Crystal  Symmetry  Functional  Result
titanium copper carbide (Ti2CuC)  No. 194  r2SCAN  unit cell volume (Z = 2) 103.2 Å³
VRu2Ga  Fm-3m  PET-OMat-S (machine-learned potential)  unit cell volume 218.2 Å³; number of formula units Z 4
Mg-Zr-Pd-Hg compound MgZrPdHg  No. 216  HSE06  unit cell volume 302.5 Å³; number of formula units Z 4
Ca-Mg-Cd compound CaMg2Cd2  No. 139  LDA  unit cell volume (10 atoms) 238.9 Å³